Computed values

r²SCAN predicts that intermetallic CoIr (space group Pmmn) has a resistivity times mean free path along worst axis of 15.2 ×10⁻¹⁶ Ω m² and a spin polarisation of current of 2 %.